## NbWHf₂O₈ [Pm, #6]
vdW-DF results
unit cell volume (Z = 1): 151.7 Å³
volume per atom: 12.64 Å³

## MgCu3 [P63/mmc]
r2SCAN meta-GGA results
unit cell volume (24 atoms): 330.7 Å³

## AuPd4 [I4/mmm]
DFT (PBEsol) results
unit cell volume (10 atoms): 150.3 Å³
volume per atom: 15.03 Å³

## La₃CuO₄N [C2/m, #12]
r2SCAN meta-GGA results
unit cell volume: 268.7 Å³
number of formula units Z: 2
volume per atom: 14.93 Å³

## KTlFe2O4 [R-3]
r2SCAN meta-GGA results
unit cell volume (hexagonal axes): 759.4 Å³
number of formula units Z: 6

## V₂CoNi₃ [P4/mmm, #123]
r2SCAN meta-GGA results
unit cell volume (Z = 1): 67.69 Å³
volume per atom: 11.28 Å³

## PtZn8 [I4/mmm]
r2SCAN meta-GGA results
unit cell volume (18 atoms): 252.3 Å³

## La4AuAg2In [R-3m]
BEEF-vdW results
unit cell volume (hexagonal axes, Z = 3): 699.5 Å³
volume per atom: 29.15 Å³

## C8H8OS2 [P-1]
rVV10 results
unit cell volume (Z = 2): 388.1 Å³

## pyrite-type MnTe2 [Pa-3]
LAK results
unit cell volume (Z = 4): 362.8 Å³
volume per atom: 30.23 Å³

## Li₂ZnGeSe₄ [I-42m, #121]
r2SCAN meta-GGA results
unit cell volume: 368.1 Å³
number of atoms in the cell: 16

## HfGeZr2S8 [C222]
DFT (PBEsol) results
unit cell volume: 561.7 Å³
number of formula units Z: 2
volume per atom: 23.41 Å³